{"formula": "TaRhIrCu", "sg": "F-43m, No. 216", "xc": "r2SCAN", "C11 [GPa]": 294, "C12 [GPa]": 252, "C44 [GPa]": 144}